{"compound": "SrMg2MnN4", "space_group": "Pmn21", "method": "r2SCAN", "strontium 4d density of states at the Fermi energy per eV per strontium atom": 0.034, "manganese 3d density of states at the Fermi energy per eV per manganese atom": 0.31, "nitrogen 2p density of states at the Fermi energy per eV per nitrogen atom": 0.084}
{"compound": "UPuFeIr", "space_group": "F-43m", "method": "r2SCAN", "uranium 6d density of states at the Fermi energy per eV per uranium atom": 0.26, "uranium 5f density of states at the Fermi energy per eV per uranium atom": 0.83, "plutonium 6d density of states at the Fermi energy per eV per plutonium atom": 0.30, "plutonium 5f density of states at the Fermi energy per eV per plutonium atom": 1.14, "iron 3d density of states at the Fermi energy per eV per iron atom": 0.35, "iridium 5d density of states at the Fermi energy per eV per iridium atom": 0.33}
{"compound": "Ba3Mg2In", "space_group": "Cmmm", "method": "r2SCAN", "barium 5d density of states at the Fermi energy per eV per barium atom": 0.81, "indium 5s density of states at the Fermi energy per eV per indium atom": 0.035, "indium 5p density of states at the Fermi energy per eV per indium atom": 0.90}
{"compound": "hexagonal BaVSe3", "space_group": "P63/mmc", "method": "r2SCAN", "barium 5d density of states at the Fermi energy per eV per barium atom": 0.072, "vanadium 3d density of states at the Fermi energy per eV per vanadium atom": 1.00, "selenium 4p density of states at the Fermi energy per eV per selenium atom": 0.43}
{"compound": "Sc4Rh7Sb6", "space_group": "Im-3m", "method": "r2SCAN", "scandium 3d density of states at the Fermi energy per eV per scandium atom": 0.59, "rhodium 4d density of states at the Fermi energy per eV per rhodium atom": 0.61, "antimony 5s density of states at the Fermi energy per eV per antimony atom": 0.052, "antimony 5p density of states at the Fermi energy per eV per antimony atom": 0.23}
{"compound": "Ta4NiGe", "space_group": "I422", "method": "r2SCAN", "tantalum 5d density of states at the Fermi energy per eV per tantalum atom": 0.49, "nickel 3d density of states at the Fermi energy per eV per nickel atom": 0.51, "germanium 4s density of states at the Fermi energy per eV per germanium atom": 0.006, "germanium 4p density of states at the Fermi energy per eV per germanium atom": 0.056}
{"compound": "BaHfPt", "space_group": "P4/nmm", "method": "r2SCAN", "barium 5d density of states at the Fermi energy per eV per barium atom": 1.11, "hafnium 5d density of states at the Fermi energy per eV per hafnium atom": 1.18, "platinum 5d density of states at the Fermi energy per eV per platinum atom": 0.16}
{"compound": "Pd8CuZn2", "space_group": "C2/m", "method": "r2SCAN", "palladium 4d density of states at the Fermi energy per eV per palladium atom": 0.85, "copper 3d density of states at the Fermi energy per eV per copper atom": 0.23, "zinc 3d density of states at the Fermi energy per eV per zinc atom": 0.008}
{"compound": "Zr2BeP", "space_group": "P21/m", "method": "r2SCAN", "zirconium 4d density of states at the Fermi energy per eV per zirconium atom": 0.79, "phosphorus 3p density of states at the Fermi energy per eV per phosphorus atom": 0.056}
{"compound": "CeInOSe2", "space_group": "P4/nmm", "method": "r2SCAN", "cerium 5d density of states at the Fermi energy per eV per cerium atom": 0.053, "cerium 4f density of states at the Fermi energy per eV per cerium atom": 2.36, "indium 5s density of states at the Fermi energy per eV per indium atom": 0.25, "indium 5p density of states at the Fermi energy per eV per indium atom": 0.039, "oxygen 2p density of states at the Fermi energy per eV per oxygen atom": 0.064, "selenium 4p density of states at the Fermi energy per eV per selenium atom": 0.15}
{"compound": "TaVSn", "space_group": "Cmcm", "method": "r2SCAN", "tantalum 5d density of states at the Fermi energy per eV per tantalum atom": 0.55, "vanadium 3d density of states at the Fermi energy per eV per vanadium atom": 0.92, "tin 5s density of states at the Fermi energy per eV per tin atom": 0.029, "tin 5p density of states at the Fermi energy per eV per tin atom": 0.12}
{"compound": "AmZnPO", "space_group": "R-3m", "method": "r2SCAN", "americium 6d density of states at the Fermi energy per eV per americium atom": 0.078, "americium 5f density of states at the Fermi energy per eV per americium atom": 1.13, "zinc 3d density of states at the Fermi energy per eV per zinc atom": 0.007, "phosphorus 3p density of states at the Fermi energy per eV per phosphorus atom": 0.13, "oxygen 2p density of states at the Fermi energy per eV per oxygen atom": 0.11}
{"compound": "YRh2PtB", "space_group": "P4/mmm", "method": "r2SCAN", "yttrium 4d density of states at the Fermi energy per eV per yttrium atom": 0.008, "rhodium 4d density of states at the Fermi energy per eV per rhodium atom": 0.042, "platinum 5d density of states at the Fermi energy per eV per platinum atom": 0.022, "boron 2p density of states at the Fermi energy per eV per boron atom": 0.029}
{"compound": "NpB6", "space_group": "Pm-3m", "method": "r2SCAN", "neptunium 6d density of states at the Fermi energy per eV per neptunium atom": 0.21, "neptunium 5f density of states at the Fermi energy per eV per neptunium atom": 1.20, "boron 2p density of states at the Fermi energy per eV per boron atom": 0.049}
{"compound": "Hf3Ti4Sn2", "space_group": "C2/m", "method": "r2SCAN", "hafnium 5d density of states at the Fermi energy per eV per hafnium atom": 0.58, "titanium 3d density of states at the Fermi energy per eV per titanium atom": 0.72, "tin 5s density of states at the Fermi energy per eV per tin atom": 0.014, "tin 5p density of states at the Fermi energy per eV per tin atom": 0.15}
{"compound": "Mn2Rh3Ir3", "space_group": "Pmmm", "method": "r2SCAN", "manganese 3d density of states at the Fermi energy per eV per manganese atom": 0.52, "rhodium 4d density of states at the Fermi energy per eV per rhodium atom": 0.96, "iridium 5d density of states at the Fermi energy per eV per iridium atom": 0.96}
{"compound": "Sr2Pt3AgAs4", "space_group": "P-4m2", "method": "r2SCAN", "strontium 4d density of states at the Fermi energy per eV per strontium atom": 0.16, "platinum 5d density of states at the Fermi energy per eV per platinum atom": 0.26, "silver 4d density of states at the Fermi energy per eV per silver atom": 0.072, "arsenic 4s density of states at the Fermi energy per eV per arsenic atom": 0.038, "arsenic 4p density of states at the Fermi energy per eV per arsenic atom": 0.29}
{"compound": "Ca2Ni7P4", "space_group": "Pmn21", "method": "r2SCAN", "calcium 3d density of states at the Fermi energy per eV per calcium atom": 0.28, "nickel 3d density of states at the Fermi energy per eV per nickel atom": 0.65, "phosphorus 3p density of states at the Fermi energy per eV per phosphorus atom": 0.38}
{"compound": "Sc3SbPO", "space_group": "P21/m", "method": "r2SCAN", "scandium 3d density of states at the Fermi energy per eV per scandium atom": 0.64, "antimony 5s density of states at the Fermi energy per eV per antimony atom": 0.003, "antimony 5p density of states at the Fermi energy per eV per antimony atom": 0.080, "phosphorus 3p density of states at the Fermi energy per eV per phosphorus atom": 0.036, "oxygen 2p density of states at the Fermi energy per eV per oxygen atom": 0.036}
{"compound": "BiSb9", "space_group": "Cm", "method": "r2SCAN+rVV10", "bismuth 6s density of states at the Fermi energy per eV per bismuth atom": 0.006, "bismuth 6p density of states at the Fermi energy per eV per bismuth atom": 0.037, "antimony 5s density of states at the Fermi energy per eV per antimony atom": 0.007, "antimony 5p density of states at the Fermi energy per eV per antimony atom": 0.029}
{"compound": "Cu8AgAl4", "space_group": "Pmm2", "method": "r2SCAN", "copper 3d density of states at the Fermi energy per eV per copper atom": 0.075, "silver 4d density of states at the Fermi energy per eV per silver atom": 0.045, "aluminum 3p density of states at the Fermi energy per eV per aluminum atom": 0.31}
{"compound": "Y6Zn23P", "space_group": "Fm-3m", "method": "r2SCAN", "yttrium 4d density of states at the Fermi energy per eV per yttrium atom": 0.74, "zinc 3d density of states at the Fermi energy per eV per zinc atom": 0.008, "phosphorus 3p density of states at the Fermi energy per eV per phosphorus atom": 0.055}
{"compound": "Ag2InAl2", "space_group": "P4/mbm", "method": "r2SCAN", "silver 4d density of states at the Fermi energy per eV per silver atom": 0.046, "indium 5s density of states at the Fermi energy per eV per indium atom": 0.13, "indium 5p density of states at the Fermi energy per eV per indium atom": 0.33, "aluminum 3p density of states at the Fermi energy per eV per aluminum atom": 0.24}
{"compound": "VMo5Cr4", "space_group": "P4/mmm", "method": "r2SCAN", "vanadium 3d density of states at the Fermi energy per eV per vanadium atom": 0.61, "molybdenum 4d density of states at the Fermi energy per eV per molybdenum atom": 0.34, "chromium 3d density of states at the Fermi energy per eV per chromium atom": 0.44}